Crystal & Symmetry & Case & Theory & Remark & Result & measured \\
\hline
Ba$_{2}$ZnBi$_{2}$ & Ibam & - & r2SCAN+rVV10 & - & mass density 6.76 g/cm^3; formation energy with respect to competing phases -35 meV per atom; atomisation energy per atom 3.18 eV/atom & - \\
BiAuO2 & C2/c & - & r2SCAN & - & E$_{f}$ -0.77 eV/atom & - \\
Gd2Au2GaAs & P-6m2 & - & r2SCAN & doubtful & spin polarisation of the electronic states near the Fermi level 36.33 % & - \\
Rb2BeSiO4 & F-43m & - & r2SCAN & - & mass density 4.20 g/cm^3; formation energy with respect to competing phases -11 meV per atom; atomisation energy per atom 5.29 eV/atom & - \\
SrAgPoF & P4/nmm & - & r2SCAN+rVV10 & - & volume 23.4 A^3/atom & - \\
Sb$_{2}$SeTe$_{2}$ & - & 2D slab, 180°-twisted bilayer, Te-on-Se stacking & PBE+D3 & - & theoretical minimum direct energy gap 0.406 eV & - \\
CoVO$_{4}$ & Pnc2 & - & r2SCAN & - & mass density 5.32 g/cm^3; formation energy with respect to competing phases 36 meV per atom; atomisation energy per atom 5.41 eV/atom & - \\
Lu$_{2}$N & R$\bar{3}$m & - & r2SCAN & - & E$_{f}$ -1.30 eV/atom & - \\
Ba$_{2}$HgSb$_{2}$ & Ibam & - & PBE & - & theoretical band gap E$_{g}$ 0.00 eV & - \\
CsMg2F5 & I41md & - & PBE & - & mass density 3.20 g/cm^3; formation energy with respect to competing phases 59 meV per atom; atomisation energy per atom 4.46 eV/atom & - \\
rock-salt cadmium sulphide & Fm$\bar{3}$m & - & PBEsol & - & Debye temperature from elastic wave velocities 306.5 K & CdS (P63mc): Debye temperature = 210 K (300 K) \\
Na$_{2}$PdS$_{2}$ & Cmc2$_{1}$ & - & HSE06 & - & theoretical minimum direct band gap 2.60 eV & - \\